First-principles data

1. La3Ru2Cu2Ge4 in #71: DFT-r2SCAN interband part of Im ε(ω) at a photon energy of 3 eV 12, interband part of Im ε(ω) at a photon energy of 5 eV 9.5
2. Ta2InB in P63/mmc: DFT-r2SCAN interband part of Im ε(ω) at a photon energy of 3 eV 16, interband part of Im ε(ω) at a photon energy of 5 eV 12